DFT results

With HSE06 hybrid DFT, we obtain for Sr2N2F in C2/c a cell volume V of 356.3 Å³, a number of formula units Z of 4 and a volume per atom of 17.82 Å³. With N12, we obtain for Pb4Sb2S in I4/mmm a unit-cell volume of 462.5 Å³ and a number of formula units Z of 2. With r2SCAN meta-GGA, we obtain for NaNdO2 (sodium neodymium oxide) in I41/amd a conventional cell volume (16 atoms) of 247.0 Å³. With r2SCAN+rVV10, we obtain for C8H9F8N4NiSb in P4/nmm a unit cell volume (Z = 2) of 610.7 Å³. With HSE06 hybrid DFT, we obtain for InSI in Pbca a unit cell volume (Z = 8) of 945.4 Å³. Calculations on IrCo2Ga intermetallic in F-43m with r2SCAN meta-GGA yield a unit-cell volume (16 atoms) of 200.7 Å³ and a volume per atom of 12.54 Å³. With r2SCAN+rVV10, we obtain for defect chalcopyrite HgIn2Te4 a unit cell volume (14 atoms) of 493.8 Å³. Calculations on HfRhCuSn in F-43m with r2SCAN meta-GGA yield a unit cell volume (Z = 4) of 263.7 Å³. Calculations on Sn2ScTaO6 (tin scandium tantalum oxide) in Fm-3m with GGA-PBEsol yield a unit cell volume of 526.2 Å³ and a number of formula units Z of 4. Calculations on Ba4SnGeSeS7 in P1 with HISS yield a volume of the unit cell (14 atoms) of 411.6 Å³. Calculations on rock-salt LiCl with GGA-PBE yield a cell volume of 136.9 Å³ and a number of formula units Z of 4. With r2SCAN meta-GGA, we obtain for Ti2PdSb3 in P-4m2 a cell volume V of 121.8 Å³, a number of formula units Z of 1 and a volume per atom of 20.30 Å³.